First-principles data

r2SCAN run on 9R-BaSiO3 finished: isochoric heat capacity CV at T = 50 K = 13.0 J/(mol K), isochoric heat capacity CV at T = 100 K = 34.5 J/(mol K), isochoric heat capacity CV at T = 200 K = 69.5 J/(mol K), isochoric heat capacity CV at T = 298 K = 90.5 J/(mol K), isochoric heat capacity CV at T = 600 K = 114.0 J/(mol K), isochoric heat capacity CV at T = 1000 K = 120.5 J/(mol K) [measured: BaSiO3 (P212121): heat capacity 90 J/(mol K) (298 K)]
r2SCAN run on hexagonal Al3BC3 [P6_3cm] finished: isochoric heat capacity CV at T = 50 K = 4.9 J/(mol K), isochoric heat capacity CV at T = 100 K = 25.2 J/(mol K), isochoric heat capacity CV at T = 200 K = 72.8 J/(mol K), isochoric heat capacity CV at T = 298 K = 105.7 J/(mol K), isochoric heat capacity CV at T = 600 K = 148.4 J/(mol K), isochoric heat capacity CV at T = 1000 K = 163.8 J/(mol K)
r2SCAN+rVV10 run on orthorhombic BaBAsS4 [Pnma] finished: isochoric heat capacity CV at T = 50 K = 49.0 J/(mol K), isochoric heat capacity CV at T = 100 K = 91.0 J/(mol K), isochoric heat capacity CV at T = 200 K = 130.2 J/(mol K), isochoric heat capacity CV at T = 298 K = 147.0 J/(mol K), isochoric heat capacity CV at T = 600 K = 165.2 J/(mol K), isochoric heat capacity CV at T = 1000 K = 170.8 J/(mol K)
r2SCAN run on monoclinic AuYO3 [P2_1/m] finished: isochoric heat capacity CV at T = 50 K = 17.0 J/(mol K), isochoric heat capacity CV at T = 100 K = 42.0 J/(mol K), isochoric heat capacity CV at T = 200 K = 78.0 J/(mol K), isochoric heat capacity CV at T = 298 K = 97.5 J/(mol K), isochoric heat capacity CV at T = 600 K = 116.5 J/(mol K), isochoric heat capacity CV at T = 1000 K = 121.5 J/(mol K)
r2SCAN+rVV10 run on Hg2OI [C2/c] finished: isochoric heat capacity CV at T = 50 K = 55.2 J/(mol K), isochoric heat capacity CV at T = 100 K = 71.6 J/(mol K), isochoric heat capacity CV at T = 200 K = 86.0 J/(mol K), isochoric heat capacity CV at T = 298 K = 92.0 J/(mol K), isochoric heat capacity CV at T = 600 K = 97.6 J/(mol K), isochoric heat capacity CV at T = 1000 K = 98.8 J/(mol K)
r2SCAN run on ScIrO4 [P21/c] finished: isochoric heat capacity CV at T = 50 K = 12.6 J/(mol K), isochoric heat capacity CV at T = 100 K = 39.0 J/(mol K), isochoric heat capacity CV at T = 200 K = 85.2 J/(mol K), isochoric heat capacity CV at T = 298 K = 111.6 J/(mol K), isochoric heat capacity CV at T = 600 K = 138.0 J/(mol K), isochoric heat capacity CV at T = 1000 K = 145.2 J/(mol K)
r2SCAN+rVV10 run on monoclinic MnPSe3 [C2/m] finished: isochoric heat capacity CV at T = 50 K = 42.0 J/(mol K), isochoric heat capacity CV at T = 100 K = 78.5 J/(mol K), isochoric heat capacity CV at T = 200 K = 104.5 J/(mol K), isochoric heat capacity CV at T = 298 K = 114.0 J/(mol K), isochoric heat capacity CV at T = 600 K = 121.5 J/(mol K), isochoric heat capacity CV at T = 1000 K = 123.5 J/(mol K)
r2SCAN run on BiAlRhO6 [P-31c] finished: isochoric heat capacity CV at T = 50 K = 19.8 J/(mol K), isochoric heat capacity CV at T = 100 K = 57.6 J/(mol K), isochoric heat capacity CV at T = 200 K = 126.0 J/(mol K), isochoric heat capacity CV at T = 298 K = 166.5 J/(mol K), isochoric heat capacity CV at T = 600 K = 207.0 J/(mol K), isochoric heat capacity CV at T = 1000 K = 217.8 J/(mol K)